Compound & Space group & Case & Theory & Remark & Result \\
\hline
InGaZnO$_{4}$ & P2/m, no. 10 & complex formed by a vacant Zn site and N replacing O, modeled as an ordered alloy & HSE06 & the host may rearrange around N_O–v_Zn(0); N_O–v_Zn can rearrange into a lower defect; the host may rearrange around v_Zn(0) & binding energy (positive if they attract) (between neutral defects) 2.21 eV \\
rutile SnO2 & P42/mnm & Al on Sn's site next to In on Sn's site & PBE0 & - & binding energy (positive if they attract) (Al_Sn(0) + In_Sn(0) → Al_Sn–In_Sn(0)) 0.61 eV; binding energy (positive if they attract) (Al_Sn(0) + In_Sn(-1) → Al_Sn–In_Sn(-1)) 0.35 eV; binding energy (positive if they attract) (Al_Sn(-1) + In_Sn(-1) → Al_Sn–In_Sn(-2)) -0.33 eV \\
HfSiO4 & I41/amd & vacancy of Si next to interstitial H & HSE06 & the host may rearrange around v_Si–H_i(+1); v_Si(+2) can rearrange into a lower defect; the host may rearrange around v_Si(+2); v_Si can rearrange into a lower defect & binding energy (positive if they attract) (Fermi level at the valence band's top) 2.01 eV \\
α-GaN & - & complex formed by Li replacing Ga and C replacing Ga & HSE06 & the host may rearrange around C_Ga–Li_Ga(+2) & binding energy (positive if they attract) (C_Ga(+2) + Li_Ga(0) → C_Ga–Li_Ga(+2)) 1.59 eV \\